[r²SCAN] rhombohedral La6BiS7 in R3, no. 146: cell volume (hexagonal axes, Z = 3) = 1066 Å³
[HSEsol] tetragonal ordered Ta0.4Nb0.6 in I4/mmm, no. 139: cell volume (10 atoms) = 175.2 Å³
[r2SCAN+U] monoclinic KMnVO4 in Pc, no. 7: cell volume = 263.5 Å³, number of formula units Z = 2
[r²SCAN] monoclinic Gd5Ru2O12 in C2/m, no. 12: cell volume = 516.4 Å³, number of atoms in the cell = 38, volume per atom = 13.59 Å³
[r²SCAN] tetragonal La2Ni3AgGa4 in P-4m2, no. 115: cell volume = 182.4 Å³, number of atoms in the cell = 10, volume per atom = 18.24 Å³
[SCAN+rVV10] rhombohedral Ba3PtAu2P3 in R32, no. 155: cell volume (hexagonal axes) = 665.6 Å³, number of atoms in the cell = 27
[HSEsol] hexagonal Be2SeS in P6_3mc, no. 186: cell volume = 123.2 Å³, number of formula units Z = 2
[r2SCAN+U] monoclinic LiMnAlF7 in Cc, no. 9: cell volume = 420.8 Å³, number of atoms in the cell = 40